Computed values

Q: What does r2SCAN give for intermetallic BaCu2Ga2 (I4/mmm)?
A: The minimum Cu–Ga interatomic distance is 2.42 Å and the minimum Ba–Cu interatomic distance is 3.56 Å.

Q: What does r²SCAN+DMFT at 600 K give for the copper nickel oxide CuNi3O6 (Cmmm)?
A: The sensitivity of the electrical resistivity to a factor-of-ten decrease in the assumed scattering rate is 43 % and the paramagnetic-state electron thermal conductivity at 600 K from dynamical mean-field theory is 6.4 W/(m K).

Q: What does r²SCAN+U+rVV10 give for K2CaMnCl6 (R-3)?
A: The heat of formation is -2.22 eV/atom.

Task: estimate the r²SCAN+rVV10 with HSE06 band edges result for TiN(001) in contact with corundum-structured In2O3(11−20).
Answer: E_c − E_F at the interface -0.68 eV

Task: estimate the r2SCAN result for crystalline HfYN2 on a-HfSiO4 (remark: a learned potential made the glass).
Answer: workfunction of the detached gate metal 2.431 eV and ideal work of separation with unrelaxed surfaces 1.813 J/m2

Q: What does r²SCAN and r²SCAN+rVV10 give for GaAl2Sb3 (Cc)?
A: The electronic dielectric constant is 11.5, the vibrational part of the static dielectric constant is 1.28, the optical refractive index is 3.39, the double refraction is 0.009, the sub-bandgap reflectance is 0.296 and the electronic polarizability volume is 32.2 Å³ per formula unit.

Task: estimate the r²SCAN+rVV10 result for the magnesium scandium vanadium sulfide MgScVS4 (Cm).
Answer: maximum local magnetic moment 1.72 Bohr magnetons and saturation magnetic polarisation J_s 0.17 T

Task: estimate the r2SCAN result for LaCoNi2 (R3m).
Answer: La 5d projected DOS at the Fermi level (states/eV per La atom) 0.48, La 4f projected DOS at the Fermi level (states/eV per La atom) 0.034, Co 3d projected DOS at the Fermi level (states/eV per Co atom) 0.48 and Ni 3d projected DOS at the Fermi level (states/eV per Ni atom) 0.42

Task: estimate the r2SCAN result for BaFe2GeN2 (P21/m).
Answer: maximum spin moment within an atomic sphere 1.40 Bohr magnetons

Q: What does rMS-RPBEl give for the scandium bismuth ruthenium oxide ScBi3Ru2O9 (C2/m)?
A: The total magnetic moment per atom is 0.15 μ_B/atom.

Q: What does r2SCAN give for YNi2Cu (R-3m)?
A: The bulk modulus divided by modulus of rigidity is 2.66, the longitudinal sound velocity is 5.12 km/s, the transverse sound velocity is 2.56 km/s, the mean sound velocity v_m is 2.87 km/s, the Debye characteristic temperature is 351 K and the κ_L,min is 0.96 W/(m K).

Q: What does r2SCAN give for PmGaTeO6 (P-31c)?
A: The heat of formation is -2.22 eV/atom.

Q: What does r2SCAN give for CuFeCr4Se4S4 (F-43m)?
A: The conduction-band density-of-states effective mass is 4.2 m_e, the effective density of states in the conduction band at 300 K is 2.2e+20 per cm³, the ΔE to next CB (same spin) is 0.00 eV, the energy separation to the opposite-spin conduction band minimum is 0.62 eV, the hole effective mass m_h* is 0.59 m_e and the m_dh* is 0.90 m_e.

Task: estimate the r²SCAN+rVV10 with HSE06 band edges result for Bi2MoO6(110) with a CaS(100) overlayer.
Answer: valence band offset of CaS with respect to Bi2MoO6 1.46 eV and conduction band offset of CaS with respect to Bi2MoO6 1.81 eV

Task: estimate the r²SCAN with HSE06 band edges result for Mo vacancy in Bi3InMo2O12 (C2/c) (in the growth that favours it most) (remark: further charges may be stable).
Answer: defect formation energy at the valence band maximum (q = +1) 3.80 eV, defect formation energy at the valence band maximum (q = 0) 5.67 eV, defect formation energy at the valence band maximum (q = -1) 7.03 eV, defect formation energy at the valence band maximum (q = -2) 8.82 eV, defect formation energy at the valence band maximum (q = -3) 11.29 eV and defect formation energy at the valence band maximum (q = -4) 13.35 eV

Task: estimate the PBEsol result for intermetallic MgY3Ga2 (P4/mmm).
Answer: cell volume per atom 23.3 Å³ per atom

Task: estimate the r²SCAN+U result for Li2Co(CO3)2 (P21/c).
Answer: conduction-band density-of-states effective mass 25 m_e, effective density of states in the conduction band at 300 K 3.2e+21 per cm³, ΔE to next CB (same spin) 0.97 eV, hole effective mass m_h* 27 m_e, m_dh* 15 m_e and VB effective density of states at 300 K 1.4e+21 per cm³

Task: estimate the HSE06 + spin-orbit coupling result for holes in barium calcium sulfide Ba2CaS3 (P-3m1).
Answer: Seebeck coefficient at 600 K and a carrier concentration of 1e+18 cm⁻³ 662 μV K⁻¹, Seebeck coefficient at 600 K and a carrier concentration of 1e+19 cm⁻³ 465 μV K⁻¹, Seebeck coefficient at 600 K and a carrier concentration of 1e+20 cm⁻³ 278 μV K⁻¹ and Seebeck coefficient at 600 K and a carrier concentration of 1e+21 cm⁻³ 131 μV K⁻¹

Task: estimate the r2SCAN result for beta-Li3AsO4.
Answer: total (electronic + ionic) dielectric constant 5.5

Q: What does r²SCAN+rVV10 give for Rb3HoTm2S6 (C2/m)?
A: The conduction-band density-of-states effective mass is 1.3 m_e, the effective density of states in the conduction band at 300 K is 3.7e+19 per cm³, the energy distance from the lowest conduction band to the next is 0.53 eV, the hole effective mass m_h* is 0.88 m_e, the m_dh* is 1.7 m_e and the VB effective density of states at 300 K is 5.7e+19 per cm³.

Task: estimate the HSE06 + spin-orbit coupling result for the CdTe0.75S0.25–CdTe heterointerface, pseudomorphic on CdTe(110).
Answer: conduction band offset of CdTe with respect to CdTe0.75S0.25 0.395 eV, valence band offset of CdTe0.75S0.25 with respect to CdTe -0.089 eV, theoretical energy gap of CdTe0.75S0.25 0.961 eV and theoretical energy gap of CdTe 1.266 eV

Task: estimate the r²SCAN+rVV10 result for CdIn4P4S (R3m).
Answer: degree of flatness of the equilibrium particle shape 1 and Wulff-shape surface energy Σγ_hkl A_hkl/ΣA_hkl 0.80 J/m2

Q: What does r²SCAN with HSE06 band edges give for C on O's site in rock-salt SrO (Fm-3m) (remark: further charges may be stable)?
A: The (+4/0) CTL above the VBM is 1.93 eV, the (+4/0) CTL below the CBM is 2.86 eV, the (0/-1) CTL above the VBM is 3.37 eV, the (0/-1) CTL below the CBM is 1.43 eV, the (-1/-2) CTL above the VBM is 4.34 eV and the (-1/-2) CTL below the CBM is 0.45 eV.

Q: What does r2SCAN give for intermetallic CaTi2Rh2 (I4/mmm)?
A: The unscreened plasma energy of the conduction electrons is 3.02 eV, the first (lowest) plasmon energy is 11.47 eV, the solar absorptance of an opaque sample is 49 %, the daylight transmission at 10 nm thickness is 32 %, the hyperbolic bandwidth is 0.00 eV and the interband ε_2 averaged over 800–2500 nm is 27.